First-principles data

SiAs2O7 [P63/m]
functional: GGA-PBEsol
volume of the conventional unit cell: 260.1 Å³
number of formula units Z: 2
volume per atom: 13.00 Å³

Eu4AmO(BO3)3 [Cm]
functional: r²SCAN
unit cell volume: 511.9 Å³
number of atoms in the cell: 36

Mg3FeNi8O16 [R3m]
functional: PBE+U
cell volume (hexagonal axes, Z = 3): 877.0 Å³
volume per atom: 10.44 Å³

AuGeSb [F-43m]
functional: MS2
cell volume V (12 atoms): 273.0 Å³

LaRhIn [P-62m]
functional: r²SCAN
cell volume V (Z = 3): 209.2 Å³

ZrTiAs2Se2 [Imm2]
functional: PET-OMAD-S (machine-learned potential)
unit cell volume: 225.2 Å³
number of atoms in the cell: 12

VNb2 [I4/mmm]
functional: GGA-PBEsol
unit cell volume (6 atoms): 95.99 Å³
volume per atom: 16.00 Å³

CaTiO2S [P4/mmm]
functional: r²SCAN
cell volume: 73.81 Å³
number of formula units Z: 1